Calculated properties

orthorhombic MgHf$_{3}$O (space group Cmcm, orthorhombic) was studied in linear response in r2SCAN, where its λ$_{ep}$ (r2SCAN) equals 0.40.